Simulation summary

With r²SCAN, we obtain for W substituting for In in antiperovskite Sc3InN (space group Pm-3m) (1 in 8) a lattice constant a of 4.467 Å, a mean distance from the doped site to its 12 nearest neighbours of 3.036 Å and a change in volume per atom of 0.245 %.
Calculations on MnV$_4$O$_{12}$ (space group C2) with HSE yield a theoretical least direct gap of 2.95 eV.
With r²SCAN, we obtain for Sc4Rh2CuGa (space group R-3m) an interband ε2 (3 eV) of 9.2 and an interband ε2 (5 eV) of 12.
Calculations on VNi12Ge3 (space group P4/mmm) with r²SCAN yield a field gradient Vzz (V) of 1.63 ×10²¹ V/m², a field gradient's asymmetry (V) of 0.00, a quadrupole coupling size (V) of 2.05 MHz and a highest NQR line (V) of 0.438 MHz.
Calculations on Sc$_6$Bi$_2$Sb$_3$Te (space group C2/m) with r²SCAN+rVV10 yield a states at the Fermi level of 0.24 per eV per atom.
Calculations on Pd$_{38}$Zn$_6$As (space group Amm2) with r²SCAN yield a density of 11.19 g/cm³, an energy above competing phases of 38 meV/atom and a states at Fermi level of 0.98 per eV per atom.
With r²SCAN+rVV10, we obtain for Ba6Te5 (space group C2/m) a states at Fermi level with spin-orbit coupling of 0.48 per eV per atom.
Calculations on Li3N (space group Pm-3m) (+2% uniaxial strain along [001]) with BEEF-vdW yield an energy relative to the unstrained cell of 1.714 meV/atom and a uniaxial stress, positive in tension of 2.154 GPa.
Calculations on K2TlAgBr5 (space group Cmc21) with r²SCAN+rVV10 yield an electrons per atom (filled shells, K 3p) of 6.0, a band centre from the valence band top (filled shells, K 3p) of -12.90 eV, an electrons per atom (filled shells, Tl 6s) of 1.6, a band centre from the valence band top (filled shells, Tl 6s) of -4.61 eV, an electrons per atom (filled shells, Tl 6p) of 1.1 and an electrons per atom (filled shells, Ag 4d) of 9.9.
With r²SCAN+rVV10, we obtain for K$_2$NpGeTe$_4$ (space group P2/m) a mean Bader charge (K) of 0.79 e, a mean Bader charge (Np) of 1.70 e, a mean Bader charge (Ge) of 0.55 e and a mean Bader charge (Te) of -0.96 e.
Calculations on Ta$_3$Co$_5$ (space group Cmmm) (uniaxially strained by -1.2% along [010]) with r²SCAN yield a volume of 12.9 Å³/atom.
With r²SCAN, we obtain for Al3NAs2 (space group I-4m2) (remark: without LO-TO splitting) a highest zone-center phonon of 514 cm-1.
With r²SCAN+U, we obtain for CaNiF$_4$ (space group C2/c) a theoretical least direct gap of 4.63 eV.
With r²SCAN+rVV10, we obtain for C$_{14}$H$_8$CuF$_4$O$_5$ (space group P$\bar{1}$) a volume of 10.6 Å³/atom.
Calculations on Sr$_5$Ru$_4$O$_{15}$ (space group P$\bar{3}$c1) with HSE yield an electronic permittivity of 6.32, a refractive index of 2.51, a birefringence of 0.152, a reflectance below the gap of 0.186 and an electronic polarisability of 45.9 Å³ per formula unit.
Calculations on the (1-10) surface of CaSi2B2O8 (space group P-1) (ending in 2 B over CaO4) with r²SCAN yield a tensile surface stress averaged over directions of 0.3 N/m.